Simulation summary

CoMo4Nb [Cmmm], at the lattice parameters of NbWMo4 by PBEsol+DMFT -> linear specific heat coefficient γ 39.594 mJ/(mol K²)